Computed values

Q: What does HSE06 give for praseodymium-site zirconium (Zr_Pr) in praseodymium indate perovskite (remark: further charges may be stable; 4f levels left out)?
A: The (+/−) transition level above the valence band is 4.17 eV and the (+/−) transition level below the conduction band is 0.04 eV.